NbO6ScSr2 (space group P4/mmm) by GGA-PBE -> conventional cell volume (Z = 1) 137.1 Å³
TaCu (space group Pm-3m) by GGA-PBEsol -> conventional cell volume 29.41 Å³, number of formula units Z 1
Ge13PSi17Zn (space group P1) by r²SCAN -> conventional cell volume (Z = 1) 675.2 Å³, volume per atom 21.10 Å³
CGa4 (space group P-43m) by PBEsol+D3(BJ) -> conventional cell volume (5 atoms) 77.23 Å³
SiTi (space group Cmcm) by r²SCAN -> conventional cell volume (8 atoms) 118.0 Å³
HgMoIr2 (space group P4/mmm) by GGA-PBEsol -> conventional cell volume 62.52 Å³, number of formula units Z 1
SmAl3(BO3)4 (space group R32) by r²SCAN -> conventional cell volume (hexagonal axes) 546.0 Å³, number of formula units Z 3
ZrNi3Si2 (space group C2/m) by PET-OMat-S (machine-learned potential) -> conventional cell volume 475.7 Å³, number of atoms in the cell 36, volume per atom 13.21 Å³